Computed values

When WRh₂Pt₄ (space group C2/m, monoclinic) is calculated with r²SCAN, the mean Bader effective charge QB of W is 1.33 e, the mean Bader effective charge QB of Rh is -0.08 e and the mean Bader effective charge QB of Pt is -0.29 e. When triclinic HfZrO₄(001) [baddeleyite (001)]/orthorhombic SrCaGe(001) is calculated with r2SCAN+rVV10, the work of separation W_sep is 1.43 J m⁻², the minimum interfacial distance is 2.25 angstrom and the interface dipole Δ is 1.43 eV. We ran r2SCAN+U and HSE06 on ZnMnO2 (space group Pna21) and found that its largest squared electromechanical coupling factor for thickness-shear vibration is 17.9 %, its max. e31,f (clamped film) is 1.32 C/m² and its maximum piezoelectric energy-harvesting figure of merit (FOM) is 20.1 GPa. When Pd₂CuGa (space group I4/mmm, tetragonal) is calculated with PBEsol, the theoretical energy band gap is 0.0 eV. When ScGa₂AlN₄ (space group Pmm2, orthorhombic) (+1% uniaxial strain along [100]) is calculated with PBEsol on HSE06 bands + spin-orbit coupling, the spherically averaged electron mobility μn (300 K) is 850.5 cm² V⁻¹ s⁻¹, the longitudinal electron mobility (parallel to stress, 300 K) is 935.6 cm² V⁻¹ s⁻¹ and the average electron mobility perpendicular to the stress at room temperature is 807.9 cm² V⁻¹ s⁻¹. When Cs₃CaIn₂Br₉ (space group P-3m1, trigonal) is calculated with r2SCAN+rVV10, the L* value is 31, the CIE 1976 a* coordinate is 5, the colour coordinate b* is -8 and the metric chroma C*ab is 10. We ran r²SCAN on VFe4Ge (space group C2/m) and found that its worst-axis resistivity scaling figure of merit ρ0 × λ is 18.5 ×10⁻¹⁶ Ω m² and its spin polarization of the current is 43 %. When HfNbBi2 (space group P21/m) is calculated with r2SCAN+D4, the elastic shear modulus is 21 GPa and the tensile modulus is 55 GPa.